Simulation summary

Formula & Space group & Method & Remark & Result \\
\hline
orthorhombic MgSn$_{3}$O$_{4}$ & Pmm2 & PBE+D3(BJ) & - & volume of the conventional unit cell (Z = 1) 137.4 Å³; volume per atom 17.17 Å³ \\
trigonal In$_{6}$NP$_{2}$As$_{3}$ & P3m1 & r2SCAN & - & volume of the conventional unit cell 303.6 Å³; number of atoms in the cell 12 \\
cubic Ba$_{2}$GaSbO$_{6}$ & Fm$\bar{3}$m & vdW-DF-C09 & - & volume of the conventional unit cell 534.0 Å³; number of formula units Z 4 \\
rhombohedral SrPbSe$_{2}$ & R$\bar{3}$m & SevenNet-0 (machine-learned potential) & - & volume of the conventional unit cell (hexagonal axes, Z = 3) 370.0 Å³ \\
trigonal Sc$_{3}$GeS$_{2}$ & P$\bar{3}$m1 & PBEsol & - & volume of the conventional unit cell 108.8 Å³; number of formula units Z 1 \\
WMoSi4 & C2/m & PET-MAD-S 1.6 (machine-learned potential) & - & volume of the conventional unit cell 159.7 Å³; number of formula units Z 2 \\
orthorhombic Zr$_{2}$Ru$_{3}$PdSi$_{2}$Ge & Amm2 & PET-OMat-S (machine-learned potential) & - & volume of the conventional unit cell 282.1 Å³; number of formula units Z 2 \\
monoclinic MgZn$_{2}$(AsO$_{4}$)$_{2}$ & P2$_{1}$/c & r2SCAN & - & volume of the conventional unit cell (Z = 2) 342.7 Å³ \\
SrMoF6 & R-3 & CHGNet 0.3.0 (machine-learned potential) & - & volume of the conventional unit cell (hexagonal axes) 499.4 Å³; number of atoms in the cell 24 \\
rhombohedral Cd$_{2}$InBiO$_{6}$ & R3 & HSE06 & - & volume of the conventional unit cell (hexagonal axes, 30 atoms) 395.9 Å³ \\
orthorhombic Ag$_{3}$Sn & Pmmn & PW91 & - & volume of the conventional unit cell 156.5 Å³; number of atoms in the cell 8; volume per atom 19.56 Å³ \\
rhombohedral InAlAsSb & R3m & r2SCAN & - & volume of the conventional unit cell (hexagonal axes) 346.9 Å³; number of atoms in the cell 12; volume per atom 28.91 Å³ \\
hexagonal PtCd$_{5}$ & P$\bar{6}$m2 & r2SCAN & - & volume of the conventional unit cell (6 atoms) 119.5 Å³ \\
tetragonal Cr$_{2}$SiO$_{5}$ & I4$_{1}$/amd & r2SCAN & - & volume of the conventional unit cell 345.0 Å³; number of formula units Z 4 \\
hexagonal Sc$_{3}$Ti$_{2}$Si$_{3}$ & P6$_{3}$/mcm & r2SCAN & - & volume of the conventional unit cell (16 atoms) 283.8 Å³ \\
orthorhombic MoWCo$_{4}$Ni$_{2}$ & Cmmm & LDA & - & volume of the conventional unit cell 176.6 Å³; number of atoms in the cell 16 \\
rhombohedral TiZrCN & R3m & OFR2 & - & volume of the conventional unit cell (hexagonal axes, Z = 3) 133.3 Å³ \\
tetragonal Mn$_{3}$Co$_{4}$Ga & P4/mmm & SevenNet-l3i5 (machine-learned potential) & - & volume of the conventional unit cell 93.09 Å³; number of atoms in the cell 8 \\
trigonal Mg$_{3}$Cd$_{3}$S$_{4}$Te$_{2}$ & P3m1 & HSE06 & - & volume of the conventional unit cell (12 atoms) 329.0 Å³ \\
tetragonal WMoB$_{2}$ & I4$_{1}$md & PBE & - & volume of the conventional unit cell 166.9 Å³; number of formula units Z 4; volume per atom 10.43 Å³ \\
NaCoNi2O6 & C2/m & HSE06 & - & volume of the conventional unit cell 225.0 Å³; number of formula units Z 2 \\
tetragonal Ba$_{2}$FeZnN & P4/mmm & r²SCAN+rVV10 & not the ground state; doubtful & volume of the conventional unit cell (Z = 1) 116.7 Å³ \\
SrAu2Zn2 & P4/nmm & PBEsol & - & volume of the conventional unit cell (Z = 2) 208.7 Å³ \\
cubic IrAg$_{3}$ & Pm$\bar{3}$m & SevenNet-0 (machine-learned potential) & - & volume of the conventional unit cell (Z = 1) 68.01 Å³ \\